DFT results

CaCu5 (space group P6/mmm, hexagonal), in the unit cell of SrCu5 by PET-OMAD-S (machine-learned potential) → softest optical mode frequency at q = 0 (negative if unstable) 91.53 cm⁻¹
Be3N2 (space group P63/mmc) by r²SCAN → theoretical density 2.70 g/cm^3, energy relative to competing phases 31 meV atom⁻¹, cohesion energy 5.38 eV per atom [expt.: density = 2.71 g/cm³ (β, hexagonal, theoretical (X-ray) density)]
RhPtCu2Al8 (space group C222, orthorhombic) by MACE-MPA-0 (machine-learned potential) → softest optical mode frequency at q = 0 (negative if unstable) 69.44 cm⁻¹
LiFePO5 (space group C2/m, monoclinic) by r²SCAN+U → maximum local moment m_max 3.85 μ_B, net magnetization 0.00 T, ferromagnetic stabilization energy relative to the lowest competing magnetic order -54 meV per magnetic atom
Cs3PdSb (space group Cmcm, orthorhombic) by r²SCAN+rVV10 → ΔH_f -0.40 eV per atom
RbAgO2 (space group Cmcm, orthorhombic) by HSE06 → calculated minimum direct band gap 3.17 eV
SrPb3GeSe5 (space group Cm) by r²SCAN+rVV10 → magnetization M 0.00 μB per atom
Hg5Sn3 (space group Cmcm, orthorhombic) by r²SCAN → calculated energy gap 0.00 eV
Ni2MnGe (space group Pmmn, orthorhombic) by r²SCAN → maximum local moment m_max 3.62 μ_B, net magnetization 1.08 T, absolute spin polarisation at the Fermi level 13 %, ferromagnetic stabilization energy relative to the lowest competing magnetic order 87 meV per magnetic atom
cinnabar mercury(II) telluride (space group P3_121, trigonal) by r²SCAN+rVV10 → theoretical density 8.84 g/cm^3, energy relative to competing phases 9 meV atom⁻¹, cohesion energy 1.78 eV per atom [expt.: HgTe (F-43m): density = 8.2 g/cm³ (300 K), cohesive energy = 295 kJ/mol, or 1.53 eV per atom (heats of formation)]
Na3AuO2 (space group Ibam, orthorhombic) by HSE06+D3 → calculated energy gap 2.46 eV
CaMgCd (space group Imma, orthorhombic) by r²SCAN → theoretical density 3.74 g/cm^3, energy relative to competing phases 6 meV atom⁻¹, cohesion energy 1.89 eV per atom, density of states at the Fermi level 0.59 per eV per atom